Computed values

formula & space group & theory & E_above_hull [meV per atom] & energy of cohesion [eV atom⁻¹] & density ρ [g cm⁻³] & E$_{form}$ (SOC) [eV atom⁻¹] \\
\hline
monoclinic TlAgZrSe$_{3}$ & P2$_{1}$/m, No. 11 & r2SCAN+rVV10 & 0.0 & 4.23 & 7.03 & -0.938 \\